Simulation summary

| Crystal | Space group | Method | Remark | Result |
|---|---|---|---|---|
| SrO2 | Cmcm | GGA-PBEsol | - | unit cell volume (Z = 4) 205.6 Å³ |
| C₈H₂₆Al₂N₄ | P1̄, No. 2 | r2SCAN+D4 | doubtful: the cell isn't fully relaxed | unit-cell volume 330.1 Å³; number of atoms in the cell 40; volume per atom 8.253 Å³ |
| PdCo₄Ni | P2/m, No. 10 | PET-OMat-S (machine-learned potential) | - | volume of the conventional unit cell (Z = 1) 70.09 Å³ |
| IrRu₃Hf₂Y₂ | I4mm, No. 107 | GGA-PBEsol | - | cell volume V (Z = 2) 285.1 Å³; volume per atom 17.82 Å³ |